UReB3 (P63/mmc) by r2SCAN+SOC -> unit-cell volume 113.3 Å³, number of atoms in the cell 10, volume per atom 11.33 Å³